Computed values

Within r2SCAN, Sr4Ce3PaN8 (R-3m) is found to have a plasma frequency of 0.53 eV, a root-mean-square Fermi velocity of 0.56 ×10⁵ m/s, a λ × ρ0 of 112 ×10⁻¹⁶ Ω m², a minimum plasma frequency of 0.52 eV, a highest plasma frequency ωp in any direction of 0.56 eV and a product of bulk resistivity and mean free path (ρ0λ) along the optimal axis of 99.2 ×10⁻¹⁶ Ω m². Within r2SCAN+rVV10, TiSb₃S₈ (R-3m, #166) is found to have a plasma frequency of 2.91 eV, a root-mean-square Fermi velocity of 5.45 ×10⁵ m/s, a λ × ρ0 of 32.5 ×10⁻¹⁶ Ω m², a minimum plasma frequency of 1.06 eV, a highest plasma frequency ωp in any direction of 3.49 eV and a product of bulk resistivity and mean free path (ρ0λ) along the optimal axis of 22.8 ×10⁻¹⁶ Ω m². Ba₃Mg (Cmcm, #63) was studied in r2SCAN, where its plasma frequency equals 1.81 eV, its root-mean-square Fermi velocity equals 2.78 ×10⁵ m/s, its λ × ρ0 equals 44.7 ×10⁻¹⁶ Ω m², its minimum plasma frequency equals 1.54 eV, its highest plasma frequency ωp in any direction equals 2.23 eV and its product of bulk resistivity and mean free path (ρ0λ) along the optimal axis equals 31.0 ×10⁻¹⁶ Ω m². Within r2SCAN, MnPd₅Au₂ (Pbam, #55) is found to have a plasma frequency of 4.02 eV, a root-mean-square Fermi velocity of 4.24 ×10⁵ m/s, a λ × ρ0 of 15.1 ×10⁻¹⁶ Ω m², a minimum plasma frequency of 3.85 eV, a highest plasma frequency ωp in any direction of 4.28 eV and a product of bulk resistivity and mean free path (ρ0λ) along the optimal axis of 14.0 ×10⁻¹⁶ Ω m².